We ran r2SCAN+rVV10 with HSE06 band edges on barium replacing potassium in KTbS$_2$ (#166) (in the growth that favours it most) and found that its formation energy with Fermi level at valence band top (charge +1) is -2.60 eV and its formation energy with Fermi level at valence band top (charge 0) is 0.54 eV.